DFT results

Ni₄Au₅Pd [Cmmm] by r2SCAN+rVV10 => unit-cell volume (Z = 2) 285.9 Å³
GaIn₂Ag₄Ca [R3̄m] by r²SCAN => cell volume V (hexagonal axes) 502.8 Å³, number of atoms in the cell 24, volume per atom 20.95 Å³